compound  symmetry  theory  result
In₂PCl  P6̄m2, hexagonal  rev-vdW-DF2  volume of the conventional unit cell (Z = 2) 272.6 Å³; volume per atom 34.08 Å³
ScZr4N5  I4/m  r2SCAN  volume of the conventional unit cell (20 atoms) 238.2 Å³